r2SCAN+U+rVV10 run on TiV2O4 (Fd-3m) finished: net magnetic moment per f.u. = 0.00 Bohr magnetons